Calculated properties

HSEsol predicts that CsCl-type plutonium monosulfide has a largest local spin magnetic moment μ_spin of 5.660 μ_B.

DFT (r2SCAN) gives Zr2V3Al (P6_3/mmc, #194) a formation enthalpy of -0.15 eV per atom.

r²SCAN+rVV10 predicts that Ba3MgUS6 (R-3c, #167) has an energy above the ground-state hull of 0.0 meV per atom, a cohesive energy (E_coh) of 5.20 eV per atom, a calculated density of 5.01 g/cc and a formation energy per atom including spin-orbit coupling of -2.190 eV per atom.

r²SCAN, Reuss's bound at 300 K predicts that ordered Sr0.25Ca0.75O (Pm-3m, #221) has a Reuss bulk modulus K_R at 300 K (r2SCAN) of 103.4 GPa.

GAM gives Mg2CdSnSe4 (Pmm2) (on the lattice of Mg2PbSnSe4) a density of states N(E) averaged over approximately E_F ± 0.2 eV of 0.092 states/eV per atom.

r²SCAN shifted to the HSE06 gap predicts that β-barium hexafluorozirconate has a real part of the refractive index for E ∥ a at 589 nm of 1.55, a refractive index along the b axis at 589 nm of 1.57 and a real part of the refractive index for E ∥ c at 589 nm of 1.55.

DFT (r2SCAN) predicts that MoFe2GaN (P4/mmm, #123) (remark: metallic, and in good metals electrons carry most of the heat) has a B/G of 1.93, a longitudinal sound velocity v_L of 6.64 km s⁻¹, a transverse sound velocity of 3.67 km s⁻¹, a Debye velocity of 4.09 km s⁻¹, a Debye temperature θ_D of 534 K and a glass limit of κ_lat of 1.5 W/(m K).

WC predicts that Zr2Al (I4/mcm, #140) has a density of states N(E) averaged over approximately E_F ± 0.2 eV of 1.185 states/eV per atom.

DFT (r2SCAN) predicts that chalcopyrite magnesium silicon phosphide (I-42d, #122) has a bulk modulus B of 79 GPa.

DFT (r2SCAN) predicts that TiFeAl2 (F-43m, #216) (for T = 300 K) has a phonon frequency below which 50% of the heat is carried of 117 cm⁻¹ and a phonon frequency below which 90% of the heat is carried of 189 cm⁻¹.

DFT (r2SCAN) gives Mn2Al3Si2 (Cm, #8) a plasma energy ħω_p of 1.68 eV, an rms band velocity at the Fermi level of 2.32 ×10⁵ m/s, a resistivity–mean free path product (ρλ) of 43.0 ×10⁻¹⁶ Ω m², a minimum unscreened plasma frequency of 1.17 eV, a maximum Drude plasma frequency of 2.21 eV and a ρλ along the most favorable axis of 27.6 ×10⁻¹⁶ Ω m².

DFT (r2SCAN) gives CaMg4Pd2 (P4_2/mnm, #136) a d_NN(Mg–Pd) of 2.72 Å and a d_NN(Ca–Pd) of 3.09 Å.

DFT (r2SCAN) predicts that Mg4Pd7Au (P-1, #2) has a theoretical E_gap of 0.00 eV.

DFT (r2SCAN) predicts that ordered Mg0.75Cd0.125Zn0.125O (P4/mmm, #123) (for T = 600 K) has a wavenumber below which modes carry 50% of the heat in a polycrystal with 100 nm grains of 119 cm⁻¹ and a wavenumber below which modes carry 90% of the heat in a polycrystal with 100 nm grains of 396 cm⁻¹.

DFT-PBEsol predicts that Ag7CuAu (Cm, #8) has a theoretical E_gap of 0.00 eV.

DFT (r2SCAN) gives a dilute Cr solute in TmMn12 (I-4m2) (remark: it replaces Mn; with a chemical potential of 0.0 eV for the replaced atom) a solution energy relative to the elemental solute of 0.09 eV.

DFT (r2SCAN) gives YPdCu (Cmcm, #63) an ε_2^inter(0.5 eV) of 85, an ε_2^inter(0.75 eV) of 49, an ε_2^inter(1 eV) of 32, an ε_2^inter(1.25 eV) of 22, an ε_2^inter(1.5 eV) of 17 and an ε_2^inter(2 eV) of 12.

DFT (r2SCAN) gives olivine-type NaSmGeO4 a conduction-band effective mass of 0.46 m_e.

DFT (r2SCAN) predicts that Ti10Sn6B (P-31m, #162) has a d_NN(Ti–B) of 2.28 Å, a nearest-neighbour spacing d(Ti–Ti) of 2.73 Å and a d_NN(Ti–Sn) of 2.77 Å.

DFT (r2SCAN) gives PtCu5Al2 (Pbam, #55) a lightness (L*) of 80, an a* of 5, a CIE 1976 b* coordinate of 8 and a metric chroma C*_ab of 9.

hybrid DFT (HSE06) predicts that a phosphorus vacancy (V_P) in ordered Ga0.25Al0.75P (P-43m, #215) (remark: further charges may be stable) has a (3+/+) thermodynamic transition level above the valence band edge of 0.45 eV, a (3+/+) thermodynamic transition level below the conduction band edge of 1.86 eV, a (+/-) thermodynamic transition level above the valence band edge of 1.58 eV and a (+/-) thermodynamic transition level below the conduction band edge of 0.74 eV.

r²SCAN+rVV10 predicts that C9H16N2O3 (P-1, #2) has a theoretical E_gap of 4.35 eV.

DFT (r2SCAN) gives Mg4NiRh5 (P4/mmm, #123) a magnetic moment at the Ni site of 1.19 μ_B.

WC gives P substituting for Se (5-fold site) in RbKFe2Se4 (C2) (1 in 16) a total magnetic moment per cell of 0.998 μ_B and a largest local spin magnetic moment μ_spin of 3.077 μ_B.